formula & symmetry & functional & result \\
\hline
rhombohedral LaIr$_{3}$ & No. 166 & BEEF-vdW & cell volume V (hexagonal axes) 684.7 Å³; number of formula units Z 9 \\
tetragonal IrAu$_{8}$ & No. 139 & r2SCAN meta-GGA & cell volume V (Z = 2) 307.9 Å³; volume per atom 17.11 Å³ \\
monoclinic MgZn$_{3}$Se$_{4}$ & No. 6 & r²SCAN+D3(BJ)-ATM & cell volume V 186.7 Å³; number of atoms in the cell 8; volume per atom 23.34 Å³ \\
orthorhombic MgCr$_{2}$Nb$_{2}$O$_{9}$ & No. 36 & PBE+U & cell volume V (56 atoms) 687.7 Å³ \\